| Compound | Space group | Case | Theory | Frequency at 50% cumulative lattice thermal conductivity for 100 nm grains [cm-1] | Frequency at 90% cumulative lattice thermal conductivity for 100 nm grains [cm-1] |
|---|---|---|---|---|---|
| BaSc2Si3O10 | P21/m, monoclinic | at T = 300 K | r2SCAN | 78 | 341 |